Simulation summary

Q: What does self-consistent phonons (a learned potential corrected by r2SCAN, on DFT's structure as the potential relaxed it when warm) give for BaCu2Se2 (space group Pnma) (temperature: 300)?
A: The vibrational entropy at 300 K from SCPH with an r2SCAN-corrected machine-learning potential is 210.5 J/(mol K), the dynamical stabilization temperature (SCPH, r2SCAN-corrected potential) is 0.0 K and the anharmonicity measure σ^A at 300 K without zero-point motion (SCPH, r2SCAN-corrected potential) is 0.37.

Q: What does self-consistent phonons (a learned potential corrected by r2SCAN+rVV10, on DFT's structure as the potential relaxed it when warm) give for Cs2Te2 (space group Pbam) (temperature: 300)?
A: The vibrational entropy at 300 K from SCPH with an r2SCAN-corrected machine-learning potential is 222.8 J/(mol K), the dynamical stabilization temperature (SCPH, r2SCAN-corrected potential) is 0.0 K and the anharmonicity measure σ^A at 300 K without zero-point motion (SCPH, r2SCAN-corrected potential) is 0.27.

Task: estimate the self-consistent phonons (a learned potential corrected by r2SCAN, on DFT's structure as the potential relaxed it when warm) result for Cs2KLuF6 (space group Fm-3m) (temperature: 300).
Answer: vibrational entropy at 300 K from SCPH with an r2SCAN-corrected machine-learning potential 373 J/(mol K) and dynamical stabilization temperature (SCPH, r2SCAN-corrected potential) 50 K

Q: What does self-consistent phonons (a learned potential corrected by r2SCAN, on DFT's structure as the potential relaxed it when warm) give for KInAt4 (space group I-42m) (temperature: 300)?
A: The vibrational entropy at 300 K from SCPH with an r2SCAN-corrected machine-learning potential is 377.4 J/(mol K) and the anharmonicity measure σ^A at 300 K without zero-point motion (SCPH, r2SCAN-corrected potential) is 0.40.